Task: estimate the r2SCAN, from the Fermi surface result for tetragonal Pd5SnGe2 (I4/mcm).
Answer: average Drude plasma frequency 4.15 eV

Task: estimate the r2SCAN, from the Fermi surface result for rocksalt HfC (Fm-3m).
Answer: average Drude plasma frequency 3.74 eV